Within r2SCAN+rVV10, BaYCuCoO5 (P4mm, tetragonal) is found to have a density of 6.37 g/cm^3, a formation energy with respect to competing phases of 14 meV per atom and a cohesive energy per atom of 5.68 eV atom⁻¹.
Within r2SCAN+rVV10, KSbSeS (P1, triclinic) is found to have a density of 3.79 g/cm^3 and a cohesive energy per atom of 3.20 eV atom⁻¹.
GeNCl (P3m1, trigonal) was studied in rev-vdW-DF2, where its density equals 4.08 g/cm^3 and its formation energy with respect to competing phases equals 212 meV per atom.
Within r²SCAN, La2MgMnO6 (P2_1/c, monoclinic) is found to have a density of 6.45 g/cm^3, a formation energy with respect to competing phases of -75 meV per atom and a cohesive energy per atom of 6.18 eV atom⁻¹.
Within r2SCAN+rVV10, ordered Ba0.5Sr0.5ThN2 (P6_3/mmc, hexagonal) is found to have a density of 8.24 g/cm^3, a formation energy with respect to competing phases of 0 meV per atom and a cohesive energy per atom of 6.05 eV atom⁻¹.
Within r2SCAN+U, MnO (Pmmn, orthorhombic) is found to have a density of 4.28 g/cm^3. In experiments on MnO (Fm-3m), the density is 5.39 g/cm³ (single crystal, 298 K).
Within r²SCAN, Re2RuAl2 (I4/mmm, tetragonal) is found to have a density of 12.59 g/cm^3, a formation energy with respect to competing phases of -10 meV per atom, a cohesive energy per atom of 6.20 eV atom⁻¹ and an electronic DOS g(EF) of 0.49 per eV per atom.
Within r²SCAN, KCu4As2 (R-3m, rhombohedral) is found to have a density of 5.90 g/cm^3, a formation energy with respect to competing phases of -15 meV per atom, a cohesive energy per atom of 3.39 eV atom⁻¹ and an electronic DOS g(EF) of 0.28 per eV per atom.
ErRh3B2 (P6/mmm) was studied in PBE, where its density equals 10.47 g/cm^3 and its electronic DOS g(EF) equals 0.37 per eV per atom.
Within r²SCAN, PtSnTe (Pca2_1, orthorhombic) is found to have a density of 10.46 g/cm^3, a formation energy with respect to competing phases of -93 meV per atom and a cohesive energy per atom of 4.30 eV atom⁻¹.
Within r2SCAN+rVV10, Ca2CuO2Br2 (I4/mmm, tetragonal) is found to have a density of 4.38 g/cm^3, a formation energy with respect to competing phases of -16 meV per atom and a cohesive energy per atom of 4.66 eV atom⁻¹.
Within r2SCAN+rVV10, Mn3CoSi (Cmcm, orthorhombic) is found to have a density of 6.84 g/cm^3, a cohesive energy per atom of 4.33 eV atom⁻¹ and an electronic DOS g(EF) of 0.38 per eV per atom.
Within r²SCAN, Cu6CrO8Br (Fm-3m, cubic) is found to have a density of 5.87 g/cm^3, a cohesive energy per atom of 4.18 eV atom⁻¹ and an electronic DOS g(EF) of 0.06 per eV per atom.
Within r²SCAN, matteuccite (NaHSO4·H2O) is found to have a density of 2.15 g/cm^3, a formation energy with respect to competing phases of -1 meV per atom and a cohesive energy per atom of 3.97 eV atom⁻¹. When NaHSO4·H2O (Cc) is measured, the density is 2100 kg/m³ (298 K).
KPt2ScO6 (P-31m, trigonal) was studied in r²SCAN, where its density equals 5.81 g/cm^3 and its cohesive energy per atom equals 4.95 eV atom⁻¹.
Within r2SCAN+rVV10, Sc3RhC4 (Immm, orthorhombic) is found to have a density of 5.16 g/cm^3, a formation energy with respect to competing phases of -35 meV per atom, a cohesive energy per atom of 6.80 eV atom⁻¹ and an electronic DOS g(EF) of 0.30 per eV per atom.